Simulation summary

orthorhombic Rb₂K₂OF₂ (Cmmm)
functional: r²SCAN
unit cell volume (14 atoms): 337.0 Å³

tetragonal gadolinium platinum germanide GdPt₃Ge (P4mm)
functional: HISS
volume of the unit cell (Z = 1): 92.80 Å³

hexagonal ruthenium iodide RuI₃ (P-62m)
functional: r²SCAN
unit cell volume (8 atoms): 288.3 Å³

triclinic lanthanum cobalt iron oxide La₄Co₃FeO₁₂ (P-1)
functional: r²SCAN
unit cell volume: 225.8 Å³
number of atoms in the cell: 20
volume per atom: 11.29 Å³

ZnCd3S2Se2 (Fmm2)
functional: PET-OMat-S (machine-learned potential)
cell volume (32 atoms): 842.0 Å³

rhombohedral Na₂TeBr₆ (R-3)
functional: rev-vdW-DF2
cell volume V (hexagonal axes, Z = 3): 837.5 Å³

monoclinic Sr₂V₃O₈(OH) (P2₁/m)
functional: r2SCAN+U
volume of the conventional unit cell: 378.9 Å³
number of atoms in the cell: 30

tetragonal Ta-Mo-Co-Rh compound TaMoCo₅Rh (P4/mmm)
functional: PBEsol
unit cell volume: 94.59 Å³
number of atoms in the cell: 8

Na2CaPuCl8 (P2/m)
functional: r2SCAN+rVV10
cell volume: 327.1 Å³
number of formula units Z: 1

tetragonal Hf₂FeNiIr₂Al₂ (P-4m2)
functional: r²SCAN
conventional cell volume (8 atoms): 118.3 Å³

hexagonal La-Au-Pb compound LaAuPb (P6₃mc)
functional: r²SCAN
unit cell volume: 164.0 Å³
number of atoms in the cell: 6
volume per atom: 27.34 Å³

NaHfO(AsO4) (C2/c)
functional: r²SCAN
unit cell volume (32 atoms): 428.2 Å³
volume per atom: 13.38 Å³

HfZr2TiSi8 (Cm)
functional: PET-MAD-S 1.6 (machine-learned potential)
unit cell volume (24 atoms): 383.3 Å³

tetragonal Y-Pd-Sn compound YPd₁₄Sn (P4/mmm)
functional: r²SCAN
cell volume: 251.8 Å³
number of formula units Z: 1

Y2ScAlO6 (R-3)
functional: r2SCAN+rVV10
unit-cell volume (hexagonal axes): 336.3 Å³
number of atoms in the cell: 30

monoclinic ordered Ba₀.₂₅Sr₀.₇₅CaSn (Pm)
functional: HSE06
cell volume V (12 atoms): 433.0 Å³